Simulation summary

Calculations on atacamite Cu2(OH)3Cl with r2SCAN meta-GGA yield a valence-band separation E_v1 − E_v2 within the VBM spin channel of 0.00 eV.
With AM05, we obtain for MgAg2Te2 in P-3m1, trigonal (remark: doubtful) an average electron effective mass of 0.07 m₀.